First-principles data

CoPd5Ti2 in Cmcm was studied in PBEsol, where its unit cell volume (Z = 4) equals 447.0 Å³.
beta-Ga2O3 in C2/m was studied in PBEsol, where its unit cell volume (20 atoms) equals 211.6 Å³.